{"compound": "IrSi4Ti3", "space_group": "Pm, monoclinic", "method": "PBE", "unit cell volume [Å³]": 117.4, "number of atoms in the cell": 8}
{"compound": "iseite (Mn2Mo3O8)", "method": "LDA", "cell volume (26 atoms) [Å³]": 279.0}
{"compound": "MoNb6Pd", "space_group": "Pmmm, orthorhombic", "method": "r2SCAN", "cell volume [Å³]": 138.4, "number of atoms in the cell": 8, "volume per atom [Å³]": 17.30}
{"compound": "AsCl2KMo", "space_group": "P-6m2, hexagonal", "method": "PET-OMat-S (machine-learned potential)", "unit-cell volume [Å³]": 136.7, "number of atoms in the cell": 5, "volume per atom [Å³]": 27.34}
{"compound": "MgSn3", "space_group": "Pm-3m", "method": "r2SCAN", "cell volume V [Å³]": 102.1, "number of atoms in the cell": 4}
{"compound": "La2Co2ZnCd", "space_group": "P-3m1", "method": "r2SCAN", "remark": "doubtful: a missing or small moment may come from starting with too little spin, or none", "cell volume [Å³]": 261.6, "number of atoms in the cell": 12, "volume per atom [Å³]": 21.80}
{"compound": "AgIn2NaSe4", "space_group": "I-42m, tetragonal", "method": "HSE06", "unit cell volume [Å³]": 468.5, "number of formula units Z": 2}
{"compound": "Hf2WZn", "space_group": "P4/mmm, tetragonal", "method": "r2SCAN", "unit cell volume (Z = 1) [Å³]": 73.16}
{"compound": "AgC4N3", "space_group": "Ima2, orthorhombic", "method": "rVV10", "unit cell volume (Z = 4) [Å³]": 491.3, "volume per atom [Å³]": 15.35}
{"compound": "BaK5Pd9Se12", "space_group": "Fmm2, orthorhombic", "method": "r2SCAN", "volume of the unit cell [Å³]": 2783, "number of formula units Z": 4}
{"compound": "H3NaSi", "space_group": "R3m, rhombohedral", "method": "PBE", "conventional cell volume (hexagonal axes) [Å³]": 277.3, "number of formula units Z": 3}
{"compound": "Zr2I5Cl", "space_group": "Amm2", "method": "LDA", "cell volume V [Å³]": 544.0, "number of formula units Z": 2}
{"compound": "BaMg2Sb2", "space_group": "P-3m1", "method": "PBEsol", "unit cell volume [Å³]": 158.2, "number of atoms in the cell": 5, "volume per atom [Å³]": 31.65}
{"compound": "face-centered cubic Ti", "method": "CHGNet 0.3.0 (machine-learned potential)", "cell volume (4 atoms) [Å³]": 69.74}
{"compound": "As3In4N", "space_group": "Amm2, orthorhombic", "method": "HSE06", "unit-cell volume [Å³]": 396.1, "number of atoms in the cell": 16}
{"compound": "BeLaN2", "space_group": "I-42d, tetragonal", "method": "r2SCAN", "volume of the unit cell (Z = 4) [Å³]": 193.1}
{"compound": "Bi3Sb", "space_group": "R3m", "method": "rev-vdW-DF2", "volume of the unit cell (hexagonal axes, Z = 3) [Å³]": 417.7, "volume per atom [Å³]": 34.81}
{"compound": "ordered HgSe0.5Te0.5", "space_group": "P3m1, trigonal", "method": "PBEsol", "cell volume V (4 atoms) [Å³]": 127.3}
{"compound": "Cs2LiTlF6", "space_group": "Fm-3m", "method": "r2SCAN", "cell volume [Å³]": 673.6, "number of atoms in the cell": 40}
{"compound": "CdO6RuSr2", "space_group": "C2/m, monoclinic", "method": "r2SCAN", "unit cell volume [Å³]": 268.6, "number of formula units Z": 2}
{"compound": "AlGa6Sb7", "space_group": "R3, rhombohedral", "method": "PBE", "unit-cell volume (hexagonal axes, 42 atoms) [Å³]": 1261}
{"compound": "Ge6PbSe8", "space_group": "R-3, rhombohedral", "method": "r2SCAN+rVV10", "unit-cell volume (hexagonal axes) [Å³]": 1164, "number of atoms in the cell": 45}
{"compound": "Mg2O6OsTl", "space_group": "P-1, triclinic", "method": "HSE06", "unit-cell volume [Å³]": 239.8, "number of formula units Z": 2}
{"compound": "BGe2Pt8", "space_group": "C2/m, monoclinic", "method": "r2SCAN", "volume of the conventional unit cell [Å³]": 334.0, "number of atoms in the cell": 22}